Task: estimate the HSE06 with spin–orbit coupling result for electrons in monoclinic InAsS in P21/m.
Answer: Seebeck coefficient at 600 K and a carrier concentration of 1e+21 cm⁻³ -85 μV/K

Q: What does r2SCAN with spin–orbit coupling give for electrons in BaSnS3 in Pnma (remark: The undoped crystal's own electrons and holes change the coefficient by 10 μV/K or more up to 10¹⁸ per cm³ at 900 K, and the second set's often at heavier doping and lower temperature too. Those values hang on the gap, and on giving electrons and holes the same relaxation time. r2SCAN usually makes a gap too narrow)?
A: The Seebeck coefficient at 600 K and a carrier concentration of 1e+18 cm⁻³ is -624 μV/K, the Seebeck coefficient at 600 K and a carrier concentration of 1e+19 cm⁻³ is -426 μV/K, the Seebeck coefficient at 600 K and a carrier concentration of 1e+20 cm⁻³ is -230 μV/K and the Seebeck coefficient at 600 K and a carrier concentration of 1e+21 cm⁻³ is -59 μV/K.

Q: What does r2SCAN with spin–orbit coupling give for holes in orthorhombic AlTaO4 in Pnc2?
A: The Seebeck coefficient at 600 K and a carrier concentration of 1e+18 cm⁻³ is 720 μV/K, the Seebeck coefficient at 600 K and a carrier concentration of 1e+19 cm⁻³ is 522 μV/K, the Seebeck coefficient at 600 K and a carrier concentration of 1e+20 cm⁻³ is 325 μV/K and the Seebeck coefficient at 600 K and a carrier concentration of 1e+21 cm⁻³ is 143 μV/K.

Q: What does r2SCAN with spin–orbit coupling give for holes in monoclinic LiTlHPO3 in C2?
A: The Seebeck coefficient at 600 K and a carrier concentration of 1e+18 cm⁻³ is 797 μV/K, the Seebeck coefficient at 600 K and a carrier concentration of 1e+19 cm⁻³ is 598 μV/K, the Seebeck coefficient at 600 K and a carrier concentration of 1e+20 cm⁻³ is 400 μV/K and the Seebeck coefficient at 600 K and a carrier concentration of 1e+21 cm⁻³ is 202 μV/K.

Task: estimate the HSE06 with spin–orbit coupling result for electrons in tetragonal Cu2InAlTe4 in I-4.
Answer: Seebeck coefficient at 600 K and a carrier concentration of 1e+18 cm⁻³ -508 μV/K, Seebeck coefficient at 600 K and a carrier concentration of 1e+19 cm⁻³ -317 μV/K, Seebeck coefficient at 600 K and a carrier concentration of 1e+20 cm⁻³ -158 μV/K and Seebeck coefficient at 600 K and a carrier concentration of 1e+21 cm⁻³ -62 μV/K

Q: What does r2SCAN with spin–orbit coupling give for holes in delafossite LuAgO2?
A: The Seebeck coefficient at 600 K and a carrier concentration of 1e+18 cm⁻³ is 766 μV/K, the Seebeck coefficient at 600 K and a carrier concentration of 1e+19 cm⁻³ is 568 μV/K, the Seebeck coefficient at 600 K and a carrier concentration of 1e+20 cm⁻³ is 370 μV/K and the Seebeck coefficient at 600 K and a carrier concentration of 1e+21 cm⁻³ is 184 μV/K.

Task: estimate the HSE06 with spin–orbit coupling result for holes in tetragonal MgSnSb2 in I-42d.
Answer: Seebeck coefficient at 600 K and a carrier concentration of 1e+18 cm⁻³ 520 μV/K, Seebeck coefficient at 600 K and a carrier concentration of 1e+19 cm⁻³ 326 μV/K, Seebeck coefficient at 600 K and a carrier concentration of 1e+20 cm⁻³ 155 μV/K and Seebeck coefficient at 600 K and a carrier concentration of 1e+21 cm⁻³ 54 μV/K

Task: estimate the HSE06 with spin–orbit coupling result for electrons in monoclinic CaSn5Se6 in C2/m.
Answer: Seebeck coefficient at 600 K and a carrier concentration of 1e+18 cm⁻³ -354 μV/K, Seebeck coefficient at 600 K and a carrier concentration of 1e+19 cm⁻³ -301 μV/K, Seebeck coefficient at 600 K and a carrier concentration of 1e+20 cm⁻³ -147 μV/K and Seebeck coefficient at 600 K and a carrier concentration of 1e+21 cm⁻³ -47 μV/K